| formula | symmetry | theory | result |
|---|---|---|---|
| Bi1 Ca2 Ir1 N1 | No. 123 | DFT (r2SCAN) | unscreened intraband plasma energy 5.57 eV; smallest principal value of unscreened ħω_p 3.74 eV; lowest plasmon energy 14.53 eV; localized surface plasmon resonance quality factor −ε1/ε2 at 633 nm 0.61; solar absorptance of an opaque sample 43 % |
| Ru1 Te2 Y6 | No. 189 | r2SCAN+rVV10 | unscreened intraband plasma energy 1.71 eV; smallest principal value of unscreened ħω_p 1.66 eV; lowest plasmon energy 13.92 eV; solar absorptance of an opaque sample 47 %; VLT (10 nm film) 32 %; spectral width of the indefinite-permittivity range 0.00 eV |
| Mg1 Nb4 Ru5 | No. 123 | DFT (r2SCAN) | unscreened intraband plasma energy 3.74 eV; smallest principal value of unscreened ħω_p 1.66 eV; lowest plasmon energy 12.19 eV; solar absorptance of an opaque sample 41 %; VLT (10 nm film) 12 %; spectral width of the indefinite-permittivity range 0.00 eV |
| Au1 Ca1 Cu1 Si2 | No. 119 | DFT (r2SCAN) | unscreened intraband plasma energy 5.58 eV; smallest principal value of unscreened ħω_p 5.35 eV; lowest plasmon energy 14.50 eV; solar absorptance of an opaque sample 45 %; VLT (10 nm film) 42 %; spectral width of the indefinite-permittivity range 0.00 eV |